DFT results

r2SCAN gives Sc$_{2}$Ni$_{6}$Si (scandium nickel silicide) (P-3m1) a Sc 3d projected DOS at the Fermi level (states/eV per Sc atom) of 0.30, a Ni 3d projected DOS at the Fermi level (states/eV per Ni atom) of 0.42 and a Si 3p projected DOS at the Fermi level (states/eV per Si atom) of 0.25.
r2SCAN gives Sc$_{2}$Ta$_{4}$Al$_{3}$C$_{3}$ (scandium tantalum aluminum carbide) (C2/c) a Sc 3d projected DOS at the Fermi level (states/eV per Sc atom) of 0.94, a Ta 5d projected DOS at the Fermi level (states/eV per Ta atom) of 0.79, an Al 3p projected DOS at the Fermi level (states/eV per Al atom) of 0.24 and a C 2p projected DOS at the Fermi level (states/eV per C atom) of 0.10.